DFT results

Within r²SCAN, Ca4Ag2Au5 (P2/m) is found to have a formation energy of -0.6 eV atom⁻¹. Hf2ZrCo3 (P4/mmm, #123) was studied in HSE06 (remark: doubtful: it includes the strain energy of another functional's geometry), where its formation energy equals -0.5 eV atom⁻¹. Within rev-vdW-DF2, HfNi6Ge (P-6m2, #187) is found to have a formation energy of -0.3 eV atom⁻¹. NaBaY(BO3)2 (R-3, #148) was studied in r²SCAN, where its formation energy equals -3.0 eV atom⁻¹. Experimentally, CdS (ZnS type) has a formation enthalpy of -162 kJ/mol. CdS (P63mc) was studied in r2SCAN+rVV10, where its formation energy equals -0.8 eV atom⁻¹. NaBaGaS3 (Pnma) was studied in r²SCAN, where its formation energy equals -1.6 eV atom⁻¹. Within r2SCAN+rVV10, C18H12N2NiS2 (P21/c, #14) is found to have a formation energy of 0.0 eV atom⁻¹. Within r²SCAN, Y2CrIr3 (R-3m, #166) is found to have a formation energy of -0.7 eV atom⁻¹. Fe3Rh3Pt2 (Pmmm) was studied in r²SCAN, where its formation energy equals -0.2 eV atom⁻¹. Within HSE06+D3, cadmium polonide (CdPo) (F-43m, #216) is found to have a formation energy of -0.3 eV atom⁻¹. copper(I) hexafluoroantimonate (CuSbF6) (P-31c, #163) was studied in r²SCAN, where its formation energy equals -2.2 eV atom⁻¹. CsRbInBr5 (Pmmm, #47) was studied in SevenNet-l3i5 (machine-learned potential), where its formation energy equals -1.4 eV atom⁻¹. Within r²SCAN, TcAu2Tl5 (P4/nmm, #129) is found to have a formation energy of 0.0 eV atom⁻¹. Within HSE06, UPdSn (P6/mmm, #191) is found to have a formation energy of -0.5 eV atom⁻¹. Within r²SCAN, ZrPtCu (I4mm) is found to have a formation energy of -0.7 eV atom⁻¹. Within r²SCAN, Cu2InGaTe4 (I-42m, #121) is found to have a formation energy of -0.4 eV atom⁻¹. Within r2SCAN+rVV10, Na2CuHgCl6 (P1, #1) is found to have a formation energy of -1.3 eV atom⁻¹. Within r²SCAN, LaNiRhSnP (P4/nmm, #129) is found to have a formation energy of -0.9 eV atom⁻¹. Y3Au (Pnma, #62) was studied in r²SCAN, where its formation energy equals -0.5 eV atom⁻¹. Within PET-MAD-S 1.6 (machine-learned potential), ScTa2In4 (I4/mmm, #139) is found to have a formation energy of -0.1 eV atom⁻¹. Rh5Sb (Cmmm, #65) was studied in r²SCAN, where its formation energy equals -0.1 eV atom⁻¹. Cu2TiS3 (P21/m, #11) was studied in r2SCAN+rVV10, where its formation energy equals -0.8 eV atom⁻¹. Measurements on Hg2WO4 (phase not stated) find a formation enthalpy of -958 kJ/mol (298 K). Within PBEsol, Hg2WO4 (C2/c) is found to have a formation energy of -1.4 eV atom⁻¹. Sr2ScSnO6 (Fm-3m, #225) was studied in r²SCAN, where its formation energy equals -2.8 eV atom⁻¹.